First-principles data

potassium palladium bromide K2PdBr4 (space group P4/mmm, #123) / LDA / unit-cell volume: 209.5 Å³ / number of atoms in the cell: 7 / volume per atom: 29.93 Å³